First-principles data

YbAlB4 in Pbam | r2SCAN | R at λ = 450 nm 38 % | R at λ = 550 nm 45 % | R at λ = 633 nm 49 % | R at λ = 650 nm 50 %
La5Pd6 in Cmmm | r2SCAN | R at λ = 450 nm 46 % | R at λ = 550 nm 47 % | R at λ = 633 nm 49 % | R at λ = 650 nm 50 %
rhombohedral Bi₂Sn₂Ba in R3̄m, rhombohedral | r2SCAN+rVV10 | R at λ = 450 nm 64 % | R at λ = 550 nm 62 % | R at λ = 633 nm 55 % | R at λ = 650 nm 55 %
tetragonal SnPdNiLaAs in P4/nmm, tetragonal | r2SCAN | R at λ = 450 nm 46 % | R at λ = 550 nm 47 % | R at λ = 633 nm 53 % | R at λ = 650 nm 54 %
monoclinic Ga₂RuLa₈ in C2/m, monoclinic | r2SCAN | R at λ = 450 nm 63 % | R at λ = 550 nm 61 % | R at λ = 633 nm 61 % | R at λ = 650 nm 62 %
cubic Sn₄Rh₄Sr₃ in I4̄3m, cubic | r2SCAN | R at λ = 450 nm 44 % | R at λ = 550 nm 46 % | R at λ = 633 nm 43 % | R at λ = 650 nm 45 %
cubic Zn₂Ag₂F₇ in Fd3̄m, cubic | r2SCAN | R at λ = 450 nm 3 % | R at λ = 550 nm 7 % | R at λ = 633 nm 5 % | R at λ = 650 nm 5 %
tetragonal Zn₇CuY₂ in P4̄m2, tetragonal | r2SCAN | R at λ = 450 nm 38 % | R at λ = 550 nm 62 % | R at λ = 633 nm 76 % | R at λ = 650 nm 77 %